{"formula": "ordered Sn0.25Si0.75", "sg": "R3m", "xc": "PBEsol", "unit-cell volume (hexagonal axes, 12 atoms) [Å³]": 279.8, "volume per atom [Å³]": 23.32}
{"formula": "In6P5As", "sg": "C222", "xc": "PBEsol", "conventional cell volume [Å³]": 618.9, "number of atoms in the cell": 24}
{"formula": "Sr2AlO3Br", "sg": "P21/c", "xc": "r2SCAN", "unit-cell volume [Å³]": 546.3, "number of atoms in the cell": 28, "volume per atom [Å³]": 19.51}
{"formula": "PtWSe4", "sg": "Cm", "xc": "r2SCAN+rVV10", "unit cell volume (36 atoms) [Å³]": 789.1}
{"formula": "MnCo2As2", "sg": "P4mm", "xc": "r2SCAN+rVV10", "unit cell volume (5 atoms) [Å³]": 77.20}
{"formula": "Tl5Y3S12", "sg": "C2", "xc": "r2SCAN", "unit cell volume (Z = 6) [Å³]": 3202}
{"formula": "Ca2Ge2O6(O2)", "sg": "P-1", "xc": "r2SCAN", "unit cell volume [Å³]": 1030, "number of formula units Z": 6}
{"formula": "niobium diarsenide (NbAs2)", "sg": "C2/m", "xc": "LDA", "volume of the unit cell (Z = 4) [Å³]": 208.2}
{"formula": "HfRuGe", "sg": "P-6m2", "xc": "revTPSS", "cell volume (3 atoms) [Å³]": 48.47, "volume per atom [Å³]": 16.16}
{"formula": "rhombohedral bismuth ferrite", "sg": "R3c", "xc": "r2SCAN", "unit cell volume (hexagonal axes, 30 atoms) [Å³]": 373.8, "volume per atom [Å³]": 12.46}
{"formula": "Nb2MnBe2Al", "sg": "Cmcm", "xc": "PBEsol", "unit cell volume [Å³]": 307.2, "number of atoms in the cell": 24, "volume per atom [Å³]": 12.80}
{"formula": "CuZn", "sg": "P4/nmm", "xc": "r2SCAN", "conventional cell volume (Z = 4) [Å³]": 100.2}
{"formula": "Cd3HgSeTe3", "sg": "Amm2", "xc": "r2SCAN", "unit cell volume [Å³]": 442.6, "number of formula units Z": 2, "volume per atom [Å³]": 27.66}
{"formula": "Ca3Mn2CmO8", "sg": "P4mm", "xc": "r2SCAN+U", "unit cell volume [Å³]": 169.4, "number of atoms in the cell": 14}
{"formula": "CaSiAs2", "sg": "I-42d", "xc": "TPSS", "volume of the unit cell [Å³]": 385.6, "number of atoms in the cell": 16}
{"formula": "LiScO2", "sg": "P41212", "xc": "PBEsol", "unit cell volume [Å³]": 204.7, "number of formula units Z": 4, "volume per atom [Å³]": 12.79}